r2SCAN run on AcHf2N3 (space group P-3m1), face: (0 1 2) finished: E_surf of the energetically most favourable (012) termination = 1.20 J/m^2, work function of the most stable (012) termination = 2.42 eV